DFT results

We ran PBE+D3(BJ) on a nanosheet of SnSSe (#156) (number of layers: 4) and found that its cleavage energy E_cl is 0.3 J m-2.
We ran LDA on a nanosheet of ordered W0.5Mo0.5Te2 (#51) (number of layers: 2) and found that its cleavage energy E_cl is 0.3 J m-2.
When a sheet of ZrTe2 (P-3m1) (2 layers) is calculated with PBE+D3(BJ), the cleavage energy E_cl is 0.6 J m-2.
When a nanosheet of ScPd5I2 (#139) (1L) is calculated with LDA, the cleavage energy E_cl is 0.3 J m-2.
We ran PET-MAD-S 1.6+D3(BJ) (machine-learned potential) on a nanosheet of α-magnesium dichloride (#166) (number of layers: 4) and found that its cleavage energy E_cl is 0.2 J m-2.